Computed values

According to r2SCAN + spin-orbit coupling, p-type conduction in orthorhombic Ta2Bi2CaO9 (Cmc2_1, #36) (remark: The holes are so heavy that they may hop rather than move in bands, which the calculation assumes) has a highest power factor over relaxation time (300 K) of 13 ×10¹⁰ W/(m K² s), a highest power factor over relaxation time (600 K) of 19 ×10¹⁰ W/(m K² s) and a highest power factor over relaxation time (900 K) of 20 ×10¹⁰ W/(m K² s).